Simulation summary

crystal  space group  method  result
Sn$_2$Cs$_2$Te$_2$Se  C2/m  r2SCAN+rVV10 shifted to the HSE06 gap  long-wavelength refractive index 3.05; optical permittivity ε$_{opt}$ 9.33; n at 589 nm 3.26; long-wavelength Δn 0.410; birefringence at 589 nm 2.128; direct absorption onset at α = 1 μm⁻¹ 0.89 eV
AuCs$_3$HF  P2$_1$/m  r2SCAN+rVV10 shifted to the HSE06 gap  long-wavelength refractive index 1.85; optical permittivity ε$_{opt}$ 3.43; n at 589 nm 1.95; long-wavelength Δn 0.047; birefringence at 589 nm 0.073; Abbe coefficient 11
PuCe$_3$N$_6$  P-1  r2SCAN shifted to the HSE06 gap  long-wavelength refractive index 3.05; optical permittivity ε$_{opt}$ 9.29; n at 589 nm 3.69; long-wavelength Δn 0.247; birefringence at 589 nm 0.376; direct absorption onset at α = 1 μm⁻¹ 2.04 eV
LiSi$_2$BO$_6$  Ibam  r2SCAN shifted to the HSE06 gap  long-wavelength refractive index 1.52; optical permittivity ε$_{opt}$ 2.32; n at 589 nm 1.53; long-wavelength Δn 0.003; birefringence at 589 nm 0.003; Abbe coefficient 91
Rb3KCu2F9  P-3m1, #164  r2SCAN shifted to the HSE06 gap  long-wavelength refractive index 2.29; optical permittivity ε$_{opt}$ 5.24; long-wavelength Δn 1.481; birefringence at 589 nm 1.678; direct absorption onset at α = 1 μm⁻¹ 1.00 eV; calculated onset energy in excess of the band gap E$_g$ 0.03 eV
CaNpO$_8$Se$_2$  P-1  r2SCAN shifted to the HSE06 gap  long-wavelength refractive index 1.87; optical permittivity ε$_{opt}$ 3.50; n at 589 nm 1.92; long-wavelength Δn 0.076; birefringence at 589 nm 0.092; Abbe coefficient 26
Bi(HSeO3)(SeO3)  Cc  r2SCAN shifted to the HSE06 gap+SOC  long-wavelength refractive index 1.99; optical permittivity ε$_{opt}$ 3.96; n at 589 nm 2.05; long-wavelength Δn 0.129; birefringence at 589 nm 0.145; Abbe coefficient 24
kingite (Al$_3$(PO$_4$)$_2$F$_3$·7H$_2$O)  -  r2SCAN+rVV10 shifted to the HSE06 gap  long-wavelength refractive index 1.51; optical permittivity ε$_{opt}$ 2.27; n at 589 nm 1.51; long-wavelength Δn 0.011; birefringence at 589 nm 0.011; Abbe coefficient 99
AlGaRb$_2$S$_4$  Fddd  r2SCAN+rVV10 shifted to the HSE06 gap  long-wavelength refractive index 1.94; optical permittivity ε$_{opt}$ 3.76; n at 589 nm 1.99; long-wavelength Δn 0.091; birefringence at 589 nm 0.100; Abbe coefficient 25
C$_8$H$_{16}$HgMnN$_{12}$S$_8$  I-4  r2SCAN+rVV10 shifted to the HSE06 gap  long-wavelength refractive index 1.88; optical permittivity ε$_{opt}$ 3.54; n at 589 nm 1.94; long-wavelength Δn 0.177; birefringence at 589 nm 0.194; Abbe coefficient 23
C$_9$H$_9$NO$_3$S  P-1  r2SCAN+rVV10 shifted to the HSE06 gap  long-wavelength refractive index 1.78; optical permittivity ε$_{opt}$ 3.18; n at 589 nm 1.84; long-wavelength Δn 0.336; birefringence at 589 nm 0.409; Abbe coefficient 16
Pu$_2$Li$_2$Br$_7$  P-1  r2SCAN+rVV10 shifted to the HSE06 gap  long-wavelength refractive index 2.06; optical permittivity ε$_{opt}$ 4.24; n at 589 nm 1.70; long-wavelength Δn 0.945; birefringence at 589 nm 0.159; direct absorption onset at α = 1 μm⁻¹ 0.70 eV